Calculated properties

rhombohedral Zr2V3Ni (R-3m) by r²SCAN -> maximum ρλ over the transport axes 20.5 ×10⁻¹⁶ Ω m²
tetragonal Zr2Cu by r²SCAN -> maximum ρλ over the transport axes 22.2 ×10⁻¹⁶ Ω m²
TiAuB (Cmcm) by r²SCAN -> maximum ρλ over the transport axes 38.5 ×10⁻¹⁶ Ω m²
orthorhombic Ca3Au2Sn3 (Cmcm) by r²SCAN -> maximum ρλ over the transport axes 35.3 ×10⁻¹⁶ Ω m²
Sc8Ge3Te4S (R-3m) by r²SCAN -> maximum ρλ over the transport axes 35.0 ×10⁻¹⁶ Ω m²
Ba6Au5Sb (Immm) by r²SCAN -> maximum ρλ over the transport axes 34.4 ×10⁻¹⁶ Ω m²
monoclinic Mg2PtSn2 (C2/m) by r²SCAN -> maximum ρλ over the transport axes 27.1 ×10⁻¹⁶ Ω m²
YPd4In2Ga (R-3m) by r²SCAN -> maximum ρλ over the transport axes 14.4 ×10⁻¹⁶ Ω m²
tetragonal Ta3VW2 (P4/mmm) by r²SCAN -> maximum ρλ over the transport axes 18.2 ×10⁻¹⁶ Ω m²
tetragonal ordered Zr1.5Ti0.5Rh (P4mm) by r²SCAN -> maximum ρλ over the transport axes 21.6 ×10⁻¹⁶ Ω m²
hexagonal CoIr (P-6m2) by r²SCAN -> maximum ρλ over the transport axes 7.30 ×10⁻¹⁶ Ω m², charge-current spin polarization Pj 17 %
monoclinic SrIn4 (C2/m) by r²SCAN -> maximum ρλ over the transport axes 42.0 ×10⁻¹⁶ Ω m²
tetragonal ordered HfPtCuIn0.5Al0.5 (P-4m2) by r²SCAN -> maximum ρλ over the transport axes 22.8 ×10⁻¹⁶ Ω m²
orthorhombic Fe5Pt3 (Cmmm) by r²SCAN -> maximum ρλ over the transport axes 13.1 ×10⁻¹⁶ Ω m², charge-current spin polarization Pj 57 %
perovskite EuNiO3 (Pnma) by r²SCAN+U -> maximum ρλ over the transport axes 43.5 ×10⁻¹⁶ Ω m², charge-current spin polarization Pj 100 %
Sc4Ti2C3S3 (C2/c) by r²SCAN -> maximum ρλ over the transport axes 432 ×10⁻¹⁶ Ω m²
orthorhombic Sc3Mg2Pd3 (Immm) by r²SCAN -> maximum ρλ over the transport axes 15.8 ×10⁻¹⁶ Ω m²
orthorhombic VW3Mo8 (Immm) by r²SCAN -> maximum ρλ over the transport axes 8.15 ×10⁻¹⁶ Ω m²
Cu3Ag (I4/mmm) by r²SCAN -> maximum ρλ over the transport axes 7.88 ×10⁻¹⁶ Ω m²
orthorhombic RhPdSn (Pnma) by r²SCAN -> maximum ρλ over the transport axes 17.4 ×10⁻¹⁶ Ω m²
triclinic Mo9Ni7P6 (P-1) by r²SCAN -> maximum ρλ over the transport axes 28.8 ×10⁻¹⁶ Ω m²
monoclinic Zr2Pd4Pt (C2/m) by r²SCAN -> maximum ρλ over the transport axes 25.1 ×10⁻¹⁶ Ω m²
hexagonal Pa2ZnAl3 (P63/mmc) by r²SCAN -> maximum ρλ over the transport axes 19.7 ×10⁻¹⁶ Ω m², charge-current spin polarization Pj 18 %
Ag6NbCl12 (R-3) by r²SCAN+rVV10 -> maximum ρλ over the transport axes 573 ×10⁻¹⁶ Ω m²
tetragonal Zn4Al (I4/m) by r²SCAN -> maximum ρλ over the transport axes 6.68 ×10⁻¹⁶ Ω m²
orthorhombic LaAg3 (Cmcm) by r²SCAN -> maximum ρλ over the transport axes 35.2 ×10⁻¹⁶ Ω m²
orthorhombic Sc11Ni4Al9 (Cmmm) by r²SCAN -> maximum ρλ over the transport axes 56.7 ×10⁻¹⁶ Ω m²
tetragonal Ba5Pd2Sb (I4/mcm) by r²SCAN -> maximum ρλ over the transport axes 70.9 ×10⁻¹⁶ Ω m², charge-current spin polarization Pj 2 %
hexagonal Fe3Zn4 (P63/m) by r²SCAN -> maximum ρλ over the transport axes 18.5 ×10⁻¹⁶ Ω m², charge-current spin polarization Pj 81 %
orthorhombic Y5ZrRu6 (Immm) by r²SCAN -> maximum ρλ over the transport axes 11.3 ×10⁻¹⁶ Ω m²
tetragonal Rh5Ir4Pt (P4/mmm) by r²SCAN -> maximum ρλ over the transport axes 6.81 ×10⁻¹⁶ Ω m²
Hf5Co4Zn (P4/mmm) by r²SCAN -> maximum ρλ over the transport axes 182 ×10⁻¹⁶ Ω m²